First-principles data

Compound & Method & ΔE$_{v}$ (film relative to the substrate) [eV] & ΔE$_{c}$ (film relative to the substrate) [eV] \\
\hline
TiO$_{2}$ (100) (P4$_{2}$/mnm) on a cubic ZnSe (100) substrate & r²SCAN+rVV10 with HSE06 band edges & -2.77 & -1.74 \\
tetragonal SnO$_{2}$ (110) on a cubic CdTe (100) substrate, fit 2 & r²SCAN+rVV10 with HSE06 band edges & -3.11 & -1.55 \\